{"formula": "Rb2BaP2O7", "sg": "R-3m", "xc": "HSE", "unit cell volume (hexagonal axes) [Å³]": 697.3, "number of formula units Z": 3, "volume per atom [Å³]": 19.37}
{"formula": "CoRhAl2", "sg": "P4/mmm", "xc": "r²SCAN", "unit cell volume (4 atoms) [Å³]": 49.28}